Calculated properties

C9H9N5O (space group No. 2) was studied in r²SCAN+rVV10, where its electron density-of-states effective mass equals 5.3 m₀, its effective density of states in the conduction band at 300 K equals 3e+20 cm⁻³, its energy separation to the next conduction band equals 0.29 eV, its valence-band hole effective mass equals 11 m₀, its hole DOS mass mdh equals 8.5 m₀ and its valence band effective density of states Nv at 300 K equals 6.2e+20 cm⁻³.
Ag3AuIn3O8 (space group P-1) was studied in HSE06, where its calculated bandgap energy equals 1.3 eV.
A (31-3) slab of Mg-Pd-Ga compound Mg5Pd2Ga5 (space group No. 12) was studied in r²SCAN, where its specific surface energy equals 0.8 J m-2.
Within HSE06+SOC, the Th-Rh compound ThRh2 (space group No. 194) is found to have a Seebeck tensor component Saa at 300 K without doping of 7 μV/K, a Seebeck tensor component Saa at 600 K without doping of 18 μV/K, a Seebeck tensor component Saa at 900 K without doping of 20 μV/K, an intrinsic c-axis thermopower at 300 K of -17 μV/K, an intrinsic c-axis thermopower at 600 K of -17 μV/K and an intrinsic c-axis thermopower at 900 K of -10 μV/K.
Within r²SCAN, lutetium nickel phosphide (Lu2Ni12P7) (space group No. 174) is found to have a normalized first moment of the occupied P 3p projected density of states about EF of -5.53 eV.
Within LDA, a neutral vacancy on the Pt sublattice (VPt) in Li-Hf-Pt-Al compound LiHfPtAl (space group No. 216) (32 atoms per supercell, pure elements as reference) is found to have a formation energy E_f of 5.5 eV.
Within r²SCAN, the Y-Fe-Al compound YFeAl (space group No. 38) is found to have an elastic stiffness C44 of 59.8 GPa, an elastic stiffness C55 of 50.8 GPa and an elastic stiffness C66 of 48.9 GPa.
cerium gold silicide (CeAu4Si2) (space group No. 65) was studied in r²SCAN, where its quadrupole asymmetry parameter for silicon equals 0.24.
ordered ZnSe0.4Te0.6 (space group No. 160) was studied in r²SCAN, where its min. optical phonon freq. at Γ (imag. as negative) equals 32.53 cm⁻¹.
the Sr-Ca-Pd-Pt compound SrCa2Pd8Pt (space group No. 166) was studied in r²SCAN, where its free-carrier plasma frequency equals 2.97 eV, its root-mean-square Fermi velocity equals 3.00 ×10⁵ m/s, its ρ0 × λ equals 19.2 ×10⁻¹⁶ Ω m², its minimum plasma energy ħω_p equals 2.28 eV, its maximum plasma frequency equals 3.26 eV and its ρλ product along the best axis equals 15.6 ×10⁻¹⁶ Ω m².
NaH3Se2O6 (space group No. 14) was studied in r²SCAN (remark: has imaginary modes), where its softest phonon mode frequency (negative if unstable) equals -759 cm⁻¹, its phonon cut-off frequency ν_max equals 2893 cm⁻¹ and its frequency of the highest longitudinal optical (LO) mode at the Γ point equals 2893 cm⁻¹.
Within r²SCAN, the Hf-Cu-Ga compound Hf3Cu4Ga2 (space group No. 12) is found to have a perceptual lightness L* of 75, an a* of 1, a CIELAB b* of 7 and a C* value in CIELAB color space of 7.
Within r²SCAN, the Ba-Pd-Ga compound Ba2PdGa2 (space group No. 12) is found to have a number of 5p electrons per barium atom in filled states of 5.9, a normalized first moment of the occupied Ba 5p projected density of states about EF of -13.99 eV, a number of 4d electrons per palladium atom in filled states of 9.4, a normalized first moment of the occupied Pd 4d projected density of states about EF of -3.16 eV, a number of 4s electrons per gallium atom in filled states of 1.5 and a normalized first moment of the occupied Ga 4s projected density of states about EF of -5.83 eV.
rubidium calcium uranium sulfide (Rb4CaU3S12) (space group No. 229) was studied in r²SCAN+rVV10 shifted to the HSE06 gap, where its refractive index in the long-wavelength limit equals 2.93, its clamped-ion dielectric permittivity ε(∞) equals 8.59, its RI at 589 nm equals 2.11, its E_onset (direct absorption, α = 1/μm) equals 1.30 eV, its calculated offset of the absorption onset above the band gap equals 0.03 eV and its E_onset (direct absorption, α = 10/μm) equals 1.38 eV.
Re(0001) on NbN(001) (rock salt structure) was studied in r²SCAN+rVV10, where its work of separation equals 3.09 J m-2, its effective work of adhesion min(W_sep, 2γ_metal) equals 3.09 J m-2, its contact angle equals 92.0 degrees and its film–substrate separation equals 2.26 Å.
VOF3 (space group No. 29) was studied in r²SCAN+rVV10, where its minimum vanadium–oxygen bond distance d_min equals 1.56 Å and its minimum vanadium–fluorine bond distance d_min equals 1.73 Å.
gamma-GaSe (space group R3m) was studied in r²SCAN+rVV10, where its me* (∥ ab) equals 0.24 m₀ and its me* along c equals 0.28 m₀. As measured, GaSe (hexagonal, P63/mmc) has an electron mass of 0.5 m_e (in the basal plane). As measured, GaSe (phase not stated) has an electron mass of 1.6 m_e (along c).
the Ag-Cu compound AgCu (space group No. 166) was studied in SCAN+rVV10, where its atomic volume equals 14 A^3/atom.
Within r²SCAN, the Sc-Hf-Pd compound Sc5HfPd4 (space group No. 123) is found to have a minimum scandium–palladium bond distance d_min of 2.83 Å and a minimum scandium–hafnium bond distance d_min of 3.18 Å.
Ca2Cu2SbAs (space group P-6m2) was studied in PBEsol, where its c33 equals 70.45 GPa, its c44 equals 34.79 GPa, its Voigt-Reuss-Hill Poisson ratio ν_VRH equals 0.240, its polycrystalline longitudinal sound velocity equals 4.678 km/s, its transverse wave speed cT in a polycrystalline solid equals 2.737 km/s and its elastic Debye temperature θD equals 327.6 K.
Within r²SCAN with HSE06 band edges, a vacancy on the O sublattice (VO) in BaPd(PO4)2 (space group No. 12) (Wyckoff 4i, at 0.32 0 0.88 in direct coordinates) (remark: further charges may be stable) is found to have a charge-state transition level (2+/+) referenced to the VBM of 1.01 eV, a charge-state transition level (2+/+) under the CBM of 1.60 eV, a charge-state transition level (+/0) referenced to the VBM of 2.18 eV and a charge-state transition level (+/0) under the CBM of 0.43 eV.
The H–Zr complex (H_i–Zr_Al) in wurtzite AlN (space group No. 186) was studied in PBE0, where its binding energy Eb for (Zr_Al–H_i)²⁺ from Zr_Al⁺ + H_i⁺ (positive means attraction) equals -0.33 eV, its binding energy Eb for (Zr_Al–H_i)⁰ from Zr_Al⁺ + H_i⁻ (positive means attraction) equals 1.32 eV and its binding energy Eb for (Zr_Al–H_i)⁻ from Zr_Al⁰ + H_i⁻ (positive means attraction) equals 0.79 eV.
lanthanum gallium oxide (LaGa3O6) (space group No. 5) (non-spin-polarized) was studied in r²SCAN, where its density equals 6.10 g/cc and its cohesive energy of the solid equals 5.35 eV per atom.
the Ti-Rh-Au compound TiRh2Au (space group No. 123) was studied in r²SCAN, where its bare intraband plasma frequency ħω_p equals 4.13 eV, its lowest of the three principal unscreened plasma energies equals 3.78 eV, its solar absorptance of an opaque sample equals 36 %, its T_vis of a 10 nm film equals 7 %, its hyperbolic bandwidth equals 0.00 eV and its average interband dielectric loss factor ε″ over the 800–2500 nm band equals 32.
A Cr atom occupying a Cu lattice site (CrCu) in ordered CuGaSe0.5S1.5 (space group No. 5) (in the growth environment that most promotes this defect) was studied in r²SCAN with HSE06 band edges, where its midgap formation energy equals 1.36 eV.
ZrNi on N-terminated diamond(110) was studied in r²SCAN, where its specific interfacial energy equals 4.71 J m-2.
Within PET-OMat-S (machine-learned potential), AlGa4NPAs3 (space group No. 8) is found to have a polycrystalline longitudinal sound velocity of 5.362 km/s, a transverse wave speed cT in a polycrystalline solid of 3.154 km/s and an elastic Debye temperature θD of 381.9 K.
ZnO (space group P63mc) was studied in r²SCAN, where its bulk-to-shear modulus ratio equals 3.61, its longitudinal acoustic velocity equals 5.99 km/s, its transverse acoustic velocity equals 2.70 km/s, its average sound speed v_avg equals 3.04 km/s, its Debye temperature θD equals 398 K and its minimum lattice thermal conductivity κ_min equals 1.2 W/(m K). When ZnO (wurtzite, P63mc) is measured, the transverse speed of sound is 2945 m/s and the Debye temperature is 415.8 K (single crystal, 293 K, from elastic constants, ultrasonic pulse). When ZnO (zincite, P63mc) is measured, the longitudinal speed of sound is 6.4 km/s.
Within r²SCAN, platinum zinc antimonide (Pt3Zn2Sb) (space group No. 164) is found to have a density of 14.17 g/cc, a ⟨dNN⟩ of 2.635 Å, a unit-cell edge length a of 4.233 Å, a lattice constant c of 6.327 Å and a mean first-shell distance at the Pt site of 2.974 Å.
Within r²SCAN+rVV10, Cu2CdSnTe2Se2 (space group No. 42) is found to have a mean phonon frequency of 124 cm⁻¹, a Debye temperature ΘD based on the mean phonon frequency ⟨ω⟩ of 237 K, a zero-point vibrational energy of 23.0 meV/atom and a constant-volume specific heat (Cv, 298 K) of 0.250 kJ/(kg K).
The (110) surface of Ca4GeSe5 (space group I4) (ending in half a plane of GeSe over CaSe, from the bulk band edges) was studied in HSE06, where its surface EA equals 2.6 eV.
Within r²SCAN+rVV10 with HSE06 band edges, a Te antisite on the Se site (TeSe) in ordered Mg0.5Cd0.5Te0.75Se0.25 (space group No. 5) (in the growth environment that most promotes this defect) (remark: Its formation energy is below zero at every Fermi level, so either the crystal takes up this defect in bulk, or a competing phase that would limit it isn't listed) is found to have a midgap formation energy of -0.25 eV.